Formula & Theory & Remark & Zero-frequency relative permittivity of the film's bulk crystal in the out-of-plane direction & Surface-normal component of the film material's bulk electronic dielectric tensor \\
\hline
polar orthorhombic ZrO2(100)/Ni(100) interface & r2SCAN+rVV10 & this method missed its lab check & 21.5 & 4.96 \\